Q: What does DFT (r2SCAN) give for ReGaSi [#129] (300 K)?
A: The median MFP of heat-carrying phonons is 31 nm, the median velocity of the phonons responsible for heat conduction is 2.8 km/s and the median lifetime of heat-carrying phonons is 11 ps.

Task: estimate the DFT (r2SCAN) result for Sr3WO6 [#148] (300 K).
Answer: median MFP of heat-carrying phonons 67 nm, median velocity of the phonons responsible for heat conduction 2.5 km/s and median lifetime of heat-carrying phonons 23 ps

Task: estimate the r2SCAN+U result for Cr2VO5 [#141] (300 K).
Answer: median MFP of heat-carrying phonons 36 nm, median velocity of the phonons responsible for heat conduction 3.9 km/s and median lifetime of heat-carrying phonons 8.6 ps

Q: What does r2SCAN+rVV10 give for ordered BaTe0.5S0.5 [#194] (600 K)?
A: The median MFP of heat-carrying phonons is 9.0 nm, the median velocity of the phonons responsible for heat conduction is 1.8 km/s and the median lifetime of heat-carrying phonons is 5.3 ps.

Task: estimate the r2SCAN+rVV10 result for SrSnTe2 [#166] (300 K).
Answer: median MFP of heat-carrying phonons 8.7 nm, median velocity of the phonons responsible for heat conduction 1.7 km/s and median lifetime of heat-carrying phonons 4.8 ps

Task: estimate the DFT (r2SCAN) result for SrBiO(AsO4) [#2] (300 K).
Answer: median MFP of heat-carrying phonons 28 nm, median velocity of the phonons responsible for heat conduction 2.2 km/s and median lifetime of heat-carrying phonons 12 ps

Task: estimate the r2SCAN+U result for Ba3MnSn2O9 [#164] (300 K).
Answer: median MFP of heat-carrying phonons 49 nm, median velocity of the phonons responsible for heat conduction 3.4 km/s and median lifetime of heat-carrying phonons 13 ps

Q: What does DFT (r2SCAN) give for Ca2HfO4 [#61] (300 K)?
A: The median MFP of heat-carrying phonons is 32 nm, the median velocity of the phonons responsible for heat conduction is 2.9 km/s and the median lifetime of heat-carrying phonons is 11 ps.

Task: estimate the r2SCAN+rVV10 result for SrZnSb [#12] (600 K).
Answer: median MFP of heat-carrying phonons 13 nm, median velocity of the phonons responsible for heat conduction 2.0 km/s and median lifetime of heat-carrying phonons 5.2 ps

Q: What does r2SCAN+rVV10 give for ordered Mg0.5Cd0.5Te0.25Se0.75 [#5] (300 K)?
A: The median MFP of heat-carrying phonons is 130 nm, the median velocity of the phonons responsible for heat conduction is 1.9 km/s and the median lifetime of heat-carrying phonons is 59 ps.

Task: estimate the DFT (r2SCAN) result for LaY7O12 [#24] (300 K).
Answer: median MFP of heat-carrying phonons 130 nm, median velocity of the phonons responsible for heat conduction 3.2 km/s and median lifetime of heat-carrying phonons 31 ps

Q: What does r2SCAN+rVV10 give for Bi2Se3 [#164] (300 K)?
A: The median MFP of heat-carrying phonons is 46 nm, the median velocity of the phonons responsible for heat conduction is 1.5 km/s and the median lifetime of heat-carrying phonons is 27 ps.

Q: What does DFT (r2SCAN) give for Na2Cr2TiS6 [#12] (600 K)?
A: The median MFP of heat-carrying phonons is 6.9 nm, the median velocity of the phonons responsible for heat conduction is 3.0 km/s and the median lifetime of heat-carrying phonons is 2.3 ps.

Task: estimate the r2SCAN+rVV10 result for CoGeTe3 [#148] (300 K).
Answer: median MFP of heat-carrying phonons 130 nm, median velocity of the phonons responsible for heat conduction 2.4 km/s and median lifetime of heat-carrying phonons 52 ps

Task: estimate the r2SCAN+rVV10 result for Tb6OsI10 [#2] (600 K).
Answer: median MFP of heat-carrying phonons 15 nm, median velocity of the phonons responsible for heat conduction 1.3 km/s and median lifetime of heat-carrying phonons 10 ps

Task: estimate the DFT (r2SCAN) result for BaLu2O4 [#62] (600 K).
Answer: median MFP of heat-carrying phonons 19 nm, median velocity of the phonons responsible for heat conduction 2.5 km/s and median lifetime of heat-carrying phonons 6.4 ps

Q: What does DFT (r2SCAN) give for Nd3AgSiS7 [#173] (300 K)?
A: The median MFP of heat-carrying phonons is 30 nm, the median velocity of the phonons responsible for heat conduction is 2.4 km/s and the median lifetime of heat-carrying phonons is 14 ps.

Task: estimate the DFT (r2SCAN) result for Ba3Sc2O5F2 [#139] (300 K).
Answer: median MFP of heat-carrying phonons 13 nm, median velocity of the phonons responsible for heat conduction 2.6 km/s and median lifetime of heat-carrying phonons 6.2 ps

Task: estimate the r2SCAN+U result for Bi2MnTiO6 [#146] (300 K).
Answer: median MFP of heat-carrying phonons 22 nm, median velocity of the phonons responsible for heat conduction 2.3 km/s and median lifetime of heat-carrying phonons 7.8 ps

Task: estimate the r2SCAN+U result for MnZr(AsO4)2 [#119] (300 K).
Answer: median MFP of heat-carrying phonons 25 nm, median velocity of the phonons responsible for heat conduction 3.3 km/s and median lifetime of heat-carrying phonons 6.4 ps

Task: estimate the DFT (r2SCAN) result for La2PN [#13] (600 K).
Answer: median MFP of heat-carrying phonons 20 nm, median velocity of the phonons responsible for heat conduction 2.2 km/s and median lifetime of heat-carrying phonons 8.8 ps

Task: estimate the DFT (r2SCAN) result for Y2MgZrO6 [#14] (600 K).
Answer: median MFP of heat-carrying phonons 10 nm, median velocity of the phonons responsible for heat conduction 3.4 km/s and median lifetime of heat-carrying phonons 2.8 ps

Q: What does r2SCAN+U give for NiFeTa4O12 [#65] (300 K)?
A: The median MFP of heat-carrying phonons is 20 nm, the median velocity of the phonons responsible for heat conduction is 2.6 km/s and the median lifetime of heat-carrying phonons is 6.7 ps.

Task: estimate the DFT (r2SCAN) result for BaTi2O5 [#5] (300 K).
Answer: median MFP of heat-carrying phonons 30 nm, median velocity of the phonons responsible for heat conduction 3.3 km/s and median lifetime of heat-carrying phonons 8.8 ps

Q: What does DFT (r2SCAN) give for Mn2GaCr3S8 [#166] (300 K)?
A: The median MFP of heat-carrying phonons is 140 nm, the median velocity of the phonons responsible for heat conduction is 3.2 km/s and the median lifetime of heat-carrying phonons is 39 ps.

Task: estimate the DFT (r2SCAN) result for CuIn3P2S2 [P-4m2] (at 600 K).
Answer: median MFP of heat-carrying phonons 67 nm, median velocity of the phonons responsible for heat conduction 2.4 km/s and median lifetime of heat-carrying phonons 26 ps

Q: What does DFT (r2SCAN) give for LaCuZnP2 [P3m1] (at 300 K)?
A: The median MFP of heat-carrying phonons is 33 nm, the median velocity of the phonons responsible for heat conduction is 2.5 km/s and the median lifetime of heat-carrying phonons is 13 ps.

Task: estimate the r2SCAN+U result for Ni2PdTiO6 [#146] (600 K).
Answer: median MFP of heat-carrying phonons 28 nm, median velocity of the phonons responsible for heat conduction 3.7 km/s and median lifetime of heat-carrying phonons 6.4 ps

Q: What does r2SCAN+U give for Rb3Sr2UO6 [#12] (600 K)?
A: The median MFP of heat-carrying phonons is 6.7 nm, the median velocity of the phonons responsible for heat conduction is 2.3 km/s and the median lifetime of heat-carrying phonons is 3.5 ps.

Q: What does DFT (r2SCAN) give for 10H-ZnS (600 K)?
A: The median MFP of heat-carrying phonons is 130 nm, the median velocity of the phonons responsible for heat conduction is 2.6 km/s and the median lifetime of heat-carrying phonons is 46 ps.

Q: What does r2SCAN+rVV10 give for Cs2GeS4 [#12] (300 K)?
A: The median MFP of heat-carrying phonons is 17 nm, the median velocity of the phonons responsible for heat conduction is 1.6 km/s and the median lifetime of heat-carrying phonons is 9.5 ps.

Q: What does DFT (r2SCAN) give for FePS [#31] (600 K)?
A: The median MFP of heat-carrying phonons is 21 nm, the median velocity of the phonons responsible for heat conduction is 3.9 km/s and the median lifetime of heat-carrying phonons is 5.7 ps.